## MgNiC₂O₆ (space group R-3, rhombohedral)
MACE-MPA-0 (machine-learned potential) results
unit-cell volume (hexagonal axes, 30 atoms): 282.8 Å³

## Cd₃ZnSe₄ (space group P-43m, cubic)
r²SCAN+rVV10 results
unit-cell volume (8 atoms): 214.3 Å³

## La₂CrO₆ (space group I-42m, tetragonal)
PET-OMAD-S (machine-learned potential) results
unit-cell volume: 289.6 Å³
number of formula units Z: 2

## CaCd₂P₂ (space group P-3m1, trigonal)
DFT (PBE) results
unit-cell volume: 113.3 Å³
number of formula units Z: 1
volume per atom: 22.66 Å³

## MgCd₄SeTe₄ (space group Imm2, orthorhombic)
AM05 results
unit-cell volume: 655.6 Å³
number of formula units Z: 2
volume per atom: 32.78 Å³

## LuPtAl (space group Pnma, orthorhombic)
DFT (r2SCAN) results
unit-cell volume (Z = 4): 224.5 Å³

## LaMo₆Se₄S₄ (space group P1, triclinic)
DFT (r2SCAN) results
unit-cell volume: 301.5 Å³
number of formula units Z: 1

## rock-salt YSb (space group Fm-3m, cubic)
DFT (PBE) results
unit-cell volume: 238.9 Å³
number of atoms in the cell: 8
volume per atom: 29.86 Å³

## alpha-FeSi₂
DFT (r2SCAN) results
unit-cell volume (Z = 1): 36.75 Å³

## HfNi₂Si₂ (space group I4/mmm, tetragonal)
DFT (PBEsol) results
unit-cell volume (Z = 2): 133.0 Å³
volume per atom: 13.30 Å³

## Ti3Au2Al (space group P4/mmm)
DFT (r2SCAN) results
unit-cell volume: 100.0 Å³
number of atoms in the cell: 6
volume per atom: 16.67 Å³

## Sr₇Bi₂₃O₄₀ (space group C2/m, monoclinic)
r²SCAN+rVV10 results
unit-cell volume (140 atoms): 2575 Å³

## Mn₅B₆ (space group Cmmm, orthorhombic)
DFT (r2SCAN) results
unit-cell volume (Z = 2): 180.8 Å³

## Y₂Pt₆Al (space group C2/m, monoclinic)
DFT (r2SCAN) results
unit-cell volume (18 atoms): 323.7 Å³

## Sc₂Ga₂AlAs₅ (space group I-4m2, tetragonal)
PET-OMAD-S (machine-learned potential) results
unit-cell volume: 494.4 Å³
number of atoms in the cell: 20

## TiGeO₄ (space group I-4m2, tetragonal)
rigid-ion Morse (force field) results
unit-cell volume (Z = 2): 129.5 Å³

## Sc4AlN5 (space group R-3m)
DFT (LDA) results
unit-cell volume (hexagonal axes): 309.7 Å³
number of formula units Z: 3

## HgMoTe2 (space group R3m)
DFT (r2SCAN) results
unit-cell volume (hexagonal axes): 350.0 Å³
number of formula units Z: 3

## BaSnS₂ (space group P2₁/c, monoclinic)
DFT (PBEsol) results
unit-cell volume: 448.8 Å³
number of atoms in the cell: 16

## Y₆SbP₂S₃ (space group C2/m, monoclinic)
DFT (r2SCAN) results
unit-cell volume (Z = 2): 557.5 Å³

## cristobalite-type BAsO4 (space group I-4)
DFT (PBE) results
unit-cell volume (Z = 2): 144.0 Å³

## LiHoTe2 (space group R-3m)
DFT (r2SCAN) results
unit-cell volume (hexagonal axes, Z = 3): 343.3 Å³

## CaB₂Se₄ (space group Cccm, orthorhombic)
DFT (r2SCAN) results
unit-cell volume (28 atoms): 590.7 Å³
volume per atom: 21.10 Å³

## CsTlSe (space group P4/nmm)
SevenNet-0 (machine-learned potential) results
remark: doubtful: it relaxed to a cell whose proportions differ from the given one's by over 8%
unit-cell volume (6 atoms): 234.3 Å³

## YB₆ (space group Pm-3m, cubic)
DFT (r2SCAN) results
unit-cell volume (7 atoms): 68.39 Å³

## Cs2Pb2Cl3Br3 (space group P-4m2)
PET-MAD-S 1.6 (machine-learned potential) results
unit-cell volume: 392.7 Å³
number of formula units Z: 1

## InAl4N2P3 (space group R3m)
SevenNet-0 (machine-learned potential) results
unit-cell volume (hexagonal axes): 523.4 Å³
number of formula units Z: 3

## NbMoS₃Se (space group P3m1, trigonal)
DFT (LDA) results
unit-cell volume: 108.2 Å³
number of atoms in the cell: 6

## RbReO₄ (space group Pnma, orthorhombic)
r²SCAN+rVV10 results
unit-cell volume: 418.3 Å³
number of atoms in the cell: 24

## MgTe (space group P4₂/mnm, tetragonal)
hybrid DFT (HSE06) results
unit-cell volume: 281.4 Å³
number of atoms in the cell: 8
volume per atom: 35.17 Å³

## Ga₄Al₃P₆As (space group R3m, rhombohedral)
PET-OMat-S (machine-learned potential) results
unit-cell volume (hexagonal axes): 892.4 Å³
number of formula units Z: 3

## In₂SSeTe (space group Pm, monoclinic)
PET-OMat-S+D3(BJ) (machine-learned potential) results
unit-cell volume (Z = 2): 282.7 Å³
volume per atom: 28.27 Å³